Computed values

YB4 (P4/mbm) was studied in vdW-DF3-opt2, where its unit cell volume (20 atoms) equals 200.6 Å³ and its volume per atom equals 10.03 Å³.
Within SCAN+rVV10, MgTe (P4_2/mnm) is found to have a unit cell volume of 277.6 Å³ and a number of formula units Z of 4.
VReO6 (C2) was studied in r2SCAN, where its unit cell volume (Z = 2) equals 203.2 Å³.
Pb3GeSn2 (P3m1) was studied in PBEsol, where its unit cell volume equals 215.6 Å³ and its number of atoms in the cell equals 6.
Within PET-MAD-S 1.6 (machine-learned potential), PbPo (F-43m) is found to have a unit cell volume (8 atoms) of 399.7 Å³.
Within PET-OMat-S (machine-learned potential), HfZrMo4N6 (P3m1) is found to have a unit cell volume of 128.8 Å³ and a number of atoms in the cell of 12.
Ba2ZnP2 (Cmc2_1) was studied in PET-OMAD-S (machine-learned potential), where its unit cell volume equals 578.5 Å³ and its number of atoms in the cell equals 20.
Within LAK, NbAs (R3m) is found to have a unit cell volume (hexagonal axes) of 222.8 Å³ and a number of formula units Z of 6.
Mn4CoNi3 (Im-3m) was studied in r2SCAN, where its unit cell volume (16 atoms) equals 196.0 Å³.
Ca2CuAuO4 (P4/mmm) was studied in mBEEF, where its unit cell volume (8 atoms) equals 114.0 Å³.
Rb2HfIBr5 (I4mm) was studied in PET-OMAD-S (machine-learned potential), where its unit cell volume (18 atoms) equals 626.0 Å³.
Within PBE, CsRbPt (P63/mmc) is found to have a unit cell volume of 229.0 Å³ and a number of atoms in the cell of 6.
Within r²SCAN+rVV10, Na2Mn2TiTe6 (C2/m) is found to have a unit cell volume (Z = 2) of 620.8 Å³.
CaSbNO2 (Ima2) was studied in mBEEF, where its unit cell volume equals 251.2 Å³, its number of atoms in the cell equals 20 and its volume per atom equals 12.56 Å³.
Within rVV10, TeAsCl (P3m1) is found to have a unit cell volume of 82.50 Å³ and a number of formula units Z of 1.
Within PBEsol, HfNi2Cu3 (P6/mmm) is found to have a unit cell volume of 76.69 Å³, a number of atoms in the cell of 6 and a volume per atom of 12.78 Å³.
Within PBEsol, Mg3Zn3S2Te4 (P3m1) is found to have a unit cell volume of 325.0 Å³, a number of formula units Z of 1 and a volume per atom of 27.09 Å³.
Within HSEsol, Rb2AgGaBr6 (Fm-3m) is found to have a unit cell volume (Z = 4) of 1195 Å³.
Within r2SCAN, TaNb2VIr4Ge4 (Pmm2) is found to have a unit cell volume (Z = 1) of 209.8 Å³.
Within PBEsol, TlGaO2 (Ima2) is found to have a unit cell volume (Z = 4) of 247.5 Å³.
Within HSE06, Nd2Te3 (Pnma) is found to have a unit cell volume (Z = 4) of 653.0 Å³.
MgB2ZrO6 (R-3) was studied in LDA, where its unit cell volume (hexagonal axes) equals 290.1 Å³ and its number of formula units Z equals 3.
Ge2ON2 (Cmc2_1) was studied in HSE06, where its unit cell volume equals 278.0 Å³ and its number of atoms in the cell equals 20.
Within r2SCAN, SrMgCu10 (Pmmm) is found to have a unit cell volume (Z = 1) of 175.0 Å³.